AsNiP (Cc) was studied in r2SCAN+rVV10, where its unit-cell volume equals 191.4 Å³, its number of formula units Z equals 4 and its volume per atom equals 15.95 Å³.

Al₄NiZn (R3̄m) was studied in PBEsol, where its volume of the unit cell (hexagonal axes, Z = 6) equals 575.6 Å³.

Within MACE-MPA-0 (machine-learned potential), CaNbO₆Sc₂ (R32) is found to have a unit-cell volume (hexagonal axes, Z = 3) of 378.6 Å³.

Within PBE0, D03 Fe₃Si is found to have a unit cell volume (16 atoms) of 194.9 Å³.

Pt₂Ra (Fd3̄m) was studied in r2SCAN, where its volume of the unit cell equals 534.7 Å³ and its number of formula units Z equals 8.

Within r2SCAN, 9R-BaMnO3 (R-3m) is found to have a unit-cell volume (hexagonal axes, 45 atoms) of 579.6 Å³.

Ge₂S₂SeTe (P3m1) was studied in LDA, where its cell volume V equals 124.8 Å³ and its number of atoms in the cell equals 6.

Tl3IrF6 (Fm-3m) was studied in SevenNet-l3i5 (machine-learned potential), where its unit cell volume (Z = 4) equals 809.6 Å³.

half-Heusler AuMgSn was studied in PET-OMat-S (machine-learned potential), where its conventional cell volume (Z = 4) equals 277.3 Å³.

Within r2SCAN, AgPd₁₂Pt₅ (C2/m) is found to have a volume of the unit cell (36 atoms) of 545.0 Å³ and a volume per atom of 15.14 Å³.

Within GFN1-xTB (tight binding), zinc-blende AlP (F4̄3m) is found to have a cell volume (8 atoms) of 172.0 Å³.

Within SevenNet-0 (machine-learned potential), YScAl2O6 (Pmn21) is found to have a volume of the conventional unit cell of 200.9 Å³ and a number of atoms in the cell of 20.

Within PET-OMat-S (machine-learned potential), AsCd₂P₃Sn₂ (C2) is found to have a cell volume of 432.1 Å³ and a number of formula units Z of 2.

N₂Pb₂Sr (P3̄m1) was studied in HSEsol, where its volume of the unit cell (Z = 1) equals 100.2 Å³.

Within r2SCAN, Li2Pd5Te (I4/mmm) is found to have a conventional cell volume (Z = 2) of 241.1 Å³ and a volume per atom of 15.07 Å³.

Fe₂GeO₄ (Fd3̄m) was studied in PBE, where its cell volume V equals 604.1 Å³, its number of atoms in the cell equals 56 and its volume per atom equals 10.79 Å³.

Within r2SCAN, HfO₂ (Pa3̄) is found to have a unit cell volume of 137.4 Å³, a number of formula units Z of 4 and a volume per atom of 11.45 Å³.

MnTe₂V (R3̄m) was studied in r2SCAN+rVV10, where its cell volume V (hexagonal axes) equals 284.9 Å³ and its number of formula units Z equals 3.

Within r2SCAN, C₄WZr₄ (I4/m) is found to have a cell volume V of 246.1 Å³ and a number of formula units Z of 2.

Within rev-vdW-DF2, BrSbSe (Pnma) is found to have a conventional cell volume of 346.9 Å³, a number of atoms in the cell of 12 and a volume per atom of 28.91 Å³.

AlAsBa₃CaO₈ (Pc) was studied in r2SCAN, where its cell volume V equals 444.1 Å³ and its number of atoms in the cell equals 28.

NaAgCl2 (P3m1) was studied in PBE, where its volume of the unit cell equals 115.1 Å³ and its number of formula units Z equals 1.

Within PET-OMat-S (machine-learned potential), Co₃Mn₂ (R3̄m) is found to have a volume of the conventional unit cell (hexagonal axes) of 177.2 Å³ and a number of formula units Z of 3.

Cu₂GePbSe₄ (I4̄) was studied in PBE, where its unit cell volume (16 atoms) equals 417.0 Å³.